- GdYN2 (P4/mmm): PET-OMat-S (machine-learned potential) volume of the unit cell 60.49 Å³, number of formula units Z 1
- monoclinic Tl3S2 (Pm): r²SCAN+rVV10 unit-cell volume 289.9 Å³, number of formula units Z 2, volume per atom 28.99 Å³
- cubic Be3MoN4 (P-43m): DFT-r2SCAN cell volume 70.80 Å³, number of atoms in the cell 8
- tetragonal V2Ir3Ga (P4/mmm): MACE-MPA-0 (machine-learned potential) unit cell volume (Z = 1) 84.15 Å³
- monoclinic C15H9F3O2 (P2_1): r²SCAN+rVV10 cell volume 587.5 Å³, number of atoms in the cell 58
- trigonal Te (P3_121): r²SCAN+rVV10 unit-cell volume (3 atoms) 103.0 Å³
- monoclinic DyHO2 (P2_1/m): DFT-r2SCAN unit cell volume 89.00 Å³, number of formula units Z 2
- monoclinic Li5Pd6Pb3 (Cm): DFT-r2SCAN cell volume (Z = 2) 483.3 Å³, volume per atom 17.26 Å³
- rhombohedral Sr7LaGe2V6O24 (R-3m): DFT-r2SCAN unit cell volume (hexagonal axes, 120 atoms) 1361 Å³
- monoclinic Fe2Co (C2/m): DFT-PBEsol cell volume V 66.24 Å³, number of atoms in the cell 6
- ZnPb3Se2Te2 (R3m): DFT-PBEsol unit-cell volume (hexagonal axes, 24 atoms) 677.4 Å³, volume per atom 28.23 Å³
- Sr2HgO2I2 (C2/m): r²SCAN+rVV10 conventional cell volume (14 atoms) 361.1 Å³
- trigonal Cr4MoCAs4 (P3m1): PET-OMat-S (machine-learned potential) unit cell volume 132.3 Å³, number of atoms in the cell 10, volume per atom 13.23 Å³
- tetragonal Fr2NiH4 (I4/mmm): DFT-HSE06 unit cell volume 344.9 Å³, number of atoms in the cell 14
- rhombohedral BaSr4Al9 (R-3m): PET-MAD-S 1.6 (machine-learned potential) volume of the conventional unit cell (hexagonal axes) 1079 Å³, number of atoms in the cell 42, volume per atom 25.68 Å³
- cubic Mn4FeRu3Ni4Al4 (P-43m): DFT-HSE06 (remark: doubtful) volume of the unit cell (16 atoms) 210.9 Å³